Co1 Ga1 Ru1 Ta1 (No. 215) / SOGGA (remark: doubtful: it includes the strain energy of another functional's geometry) / formation enthalpy: -0.4 eV/atom
B2 Fe5 Nb1 Ti2 (No. 127) / r²SCAN / partial DOS of Ti 3d states at EF per eV and Ti atom: 0.18 / partial DOS of Nb 4d states at EF per eV and Nb atom: 0.12 / partial DOS of Fe 3d states at EF per eV and Fe atom: 0.62 / partial DOS of B 2p states at EF per eV and B atom: 0.078
Ba1 Ga2 Mg1 Ni1 (No. 123) / r²SCAN / ρλ figure of merit along the worst transport axis: 36.5 ×10⁻¹⁶ Ω m²
Ge2 Ni9 Sc1 (No. 123) / r²SCAN / ρλ figure of merit along the worst transport axis: 24.0 ×10⁻¹⁶ Ω m² / charge-current spin polarization Pj: 14 %
Cs1 H4 N1 O1 (No. 14) / r2SCAN+rVV10 / effective mass mn* for electrons 4° away from the c axis: 0.38 m_0 / me* at 4° from the (100) plane normal: 0.44 m_0 / effective electron mass in the b direction: 0.45 m_0
Fe1 Mn3 (No. 194), (0001)-oriented surface, 11.7 Å film / PBEsol / mean nearest-neighbour (NN) spacing: 2.324 angstrom / slab thickness d between the centres of the outermost atoms: 9.703 angstrom / shortest nearest-neighbor distance: 2.306 angstrom
amorphous Zn64In36 oxide / r²SCAN (remark: a learned potential made the glass) / static dielectric constant ε0: 13.815
Cu2 Pd6 Ti1 (No. 12) / r²SCAN / optical absorption per unit volume of a small spherical particle in water between 400 and 700 nm: 13 μm²/μm³ / optical absorption per unit volume of a small spherical particle in water between 700 and 1350 nm: 3.2 μm²/μm³
Ba1 Mg5 Pt2 (No. 71) / PBEsol / Debye temperature derived from elastic moduli: 231.1 K
Ga6 Zn1 Zr1 (No. 65) / r²SCAN / bulk modulus −V(∂P/∂V): 79.4 GPa
Ag1 Cr1 F6 Ni1 (No. 163) / r2SCAN+U / formation enthalpy: -2.4 eV/atom
Sr2CaP2 (Pnma) / LAK / volume per atom: 30 Å³ per atom
As1 Nb2 P1 (No. 44) / r²SCAN / mean ε2 over 800–2500 nm (interband only, no Drude term): 28
Ca1 Nb2 O6 (No. 12), at 600 K / r²SCAN / median phonon group velocity (heat-carrying modes, κ_max direction): 2.7 km/s / median phonon lifetime (heat-carrying modes, κ_max direction): 2.0 ps
Sr3Ni2Ga3 (C2/m) / r²SCAN / K0: 42 GPa
Ba3 Mn2 O6 (No. 139) / r2SCAN+U / d ln M/d ln V: 0.32 / bulk modulus −V(∂P/∂V): 102 GPa
As1 Sb2 Se2 (No. 12), (10-1)-oriented surface, top layer Sb, then Se and As / r2SCAN+rVV10 / mean tensile surface stress (τ11 + τ22)/2: 0.0 N/m
Mg1 P2 Zn2 (No. 164), at 300 K / r²SCAN / median free path of the heat carriers: 20 nm / κ-weighted median phonon speed: 2.7 km/s / median τ of heat-carrying phonons: 6.2 ps
Ag2 As2 Ba1 (No. 139) / SCAN / electronic density of states near the Fermi level (within about 0.4 eV): 0.335 states/eV per atom
C1 Ga1 Li1 (No. 216) / PBEsol / CBM effective mass: 0.30 m_0
6H-perovskite Ba₃YIr₂O₉, (10-10)-oriented surface, top layer 2 Ba (out of Ba₂Ir₂), then 2 O, 2 O, 2 Ir (out of Ba₂Ir₂) and 4 O / r²SCAN / work function Φ: 2.5 eV
zinc-blende MnSe (No. 216) / r²SCAN / shear modulus of elasticity: 14.9 GPa / Young modulus: 40.8 GPa / Poisson's ratio σ: 0.37 / mass density: 4.46 g cm⁻³ / bulk modulus −V(∂P/∂V): 52.0 GPa / universal elastic anisotropy index: 0.79 [measured: MnSe (Fm-3m): density 5.45 g/cm³]
Ga4 Mg3 Zn2 (No. 12) / r²SCAN / DOS at the Fermi level: 0.25 per eV per atom
Nb1 S2 Sn1 (No. 194) / r²SCAN / DOS(EF) (with SOC): 0.29 per eV per atom
amorphous Zr₀.₃₃₃₃O₀.₆₆₆₇, lutetium atom occupying a zirconium site (Lu_Zr), mean over sites / HSE06 (remark: this method missed its lab check; a learned potential made the glass; only 2 of 6 sites gave a value) / vertical defect level above Ev, charge state -1 to 0: 0.02 eV / vertical defect level below Ec, charge state -1 to 0: 5.25 eV
Co4 Ge3 Ti1 (No. 139) / PET-OMat-S (machine-learned potential) / second-order elastic constant C44: 49.19 GPa / Poisson's ratio νH in the Hill approximation: 0.386 / isotropic aggregate VP: 5.008 km/s / vt (polycrystal): 2.156 km/s / Debye temperature derived from elastic moduli: 312.9 K
tetragonal WSi₂ (No. 139) / the RPA on formation and cohesion (on r2SCAN's orbitals) / cohesive energy in the random-phase approximation: 6.07 eV/atom / E_f (RPA): -0.29 eV/atom [measured: formation enthalpy -22 kcal/mol (C11 tetragonal)]
O4 Si1 Sn1 (No. 149), P312 order with 12% unlike pairs / rigid-ion Morse (force field) (remark: doubtful) / total energy with respect to the P63-ordered phase: 53.00 meV atom⁻¹
cubic RuSi(110)/half-Heusler YPtSb(110) interface / r2SCAN+rVV10 with HSE06 band edges / barrier height for holes going from RuSi to YPtSb: -0.0869 eV / barrier height for electrons going from YPtSb to RuSi: -0.0330 eV
Cr1 Rb3 S3 (No. 2) / r2SCAN+rVV10 / E_hull: 22 meV atom⁻¹ / cohesive energy per atom: 3.42 eV/atom / mass density: 3.22 g cm⁻³
Rb2NaInF6 (Fm-3m) / r²SCAN / volume per atom: 16 Å³ per atom
cotunnite-type PbBr₂ (No. 62) / r2SCAN+rVV10 / Pb 6s orbital occupancy per atom: 2.0 / occupied Pb 6s band center relative to the valence band maximum: -6.31 eV / Pb 6p orbital occupancy per atom: 1.4 / Br 4p orbital occupancy per atom: 5.4 / occupied Br 4p band center relative to the valence band maximum: -1.39 eV